Calculated properties

[r²SCAN+U] VPbLi2Cl6 in No. 146: ΔE_hull = 45 meV atom⁻¹, ρ_calc = 3.55 g/cm³, spin-orbit-corrected formation energy per atom = -1.647 eV/atom
[r²SCAN+U] MnMg14LiO16 in No. 47: ΔE_hull = 14 meV atom⁻¹, ρ_calc = 3.68 g/cm³
[r2SCAN] Pb2Fr3F7 in No. 139: ΔE_hull = 1 meV atom⁻¹, ρ_calc = 6.88 g/cm³, spin-orbit-corrected formation energy per atom = -2.630 eV/atom
[r²SCAN+U] TiMnMg14O16 in No. 47: ΔE_hull = 63 meV atom⁻¹, ρ_calc = 3.80 g/cm³
[r²SCAN+rVV10] BiTl3O3 in No. 11: ΔE_hull = 16 meV atom⁻¹, crystal binding energy relative to isolated atoms = 3.50 eV/atom, ρ_calc = 9.83 g/cm³, spin-orbit-corrected formation energy per atom = -0.798 eV/atom
[r2SCAN] ordered Na0.2Li0.8Cl in No. 12: ΔE_hull = 12 meV atom⁻¹, crystal binding energy relative to isolated atoms = 3.45 eV/atom, ρ_calc = 2.12 g/cm³
[r²SCAN+rVV10] KPbBiBr6 in P-31c: ΔE_hull = 33 meV atom⁻¹, crystal binding energy relative to isolated atoms = 2.86 eV/atom, ρ_calc = 4.61 g/cm³, spin-orbit-corrected formation energy per atom = -1.068 eV/atom
[r²SCAN+rVV10] Cs2LiNbSe4 in Fddd: ΔE_hull = 0.0 meV atom⁻¹, crystal binding energy relative to isolated atoms = 3.94 eV/atom, ρ_calc = 4.10 g/cm³
[r²SCAN+rVV10] GST-427 in No. 166: ΔE_hull = 27 meV atom⁻¹, crystal binding energy relative to isolated atoms = 3.09 eV/atom, ρ_calc = 6.34 g/cm³, spin-orbit-corrected formation energy per atom = -0.058 eV/atom; vs measured: density = 6.408 g/cm³ (trigonal, calculated from lattice parameters), formation enthalpy = -134.9 kJ/mol (layered tetradymite-like, 298 K, silver-saturated, extrapolated from 455-505 K, EMF of galvanic cells)
[r²SCAN+rVV10] UBaRbSe4 in No. 107: ΔE_hull = 39 meV atom⁻¹, crystal binding energy relative to isolated atoms = 4.53 eV/atom, ρ_calc = 5.34 g/cm³, spin-orbit-corrected formation energy per atom = -1.705 eV/atom
[r²SCAN+rVV10] PaHgTl2I6 in No. 146: ΔE_hull = 97 meV atom⁻¹, crystal binding energy relative to isolated atoms = 2.90 eV/atom, ρ_calc = 5.62 g/cm³, spin-orbit-corrected formation energy per atom = -0.748 eV/atom
[r²SCAN+rVV10] CuAsBrCl6 in No. 1: ΔE_hull = 80 meV atom⁻¹, crystal binding energy relative to isolated atoms = 2.46 eV/atom, ρ_calc = 2.85 g/cm³
[r²SCAN+rVV10] C13H9AlBCl6N in No. 2: ΔE_hull = 144 meV atom⁻¹, crystal binding energy relative to isolated atoms = 5.05 eV/atom, ρ_calc = 1.67 g/cm³
[r²SCAN+rVV10] silver antimony selenide in No. 62: ΔE_hull = 28 meV atom⁻¹, crystal binding energy relative to isolated atoms = 3.05 eV/atom, ρ_calc = 6.09 g/cm³, spin-orbit-corrected formation energy per atom = -0.197 eV/atom; vs measured: AgSbSe2 (Fm-3m): formation enthalpy = -91 kJ/mol (298 K, EMF); AgSbSe2 (halite, Fm-3m): density = 6.6 g/cm³
[r²SCAN+U] Tl3VF6 in R-3m: ΔE_hull = 3 meV atom⁻¹, ρ_calc = 6.68 g/cm³, spin-orbit-corrected formation energy per atom = -2.408 eV/atom
[r²SCAN+rVV10] Sn2InI5 in No. 140: ΔE_hull = 12 meV atom⁻¹, crystal binding energy relative to isolated atoms = 2.62 eV/atom, ρ_calc = 5.60 g/cm³, spin-orbit-corrected formation energy per atom = -0.492 eV/atom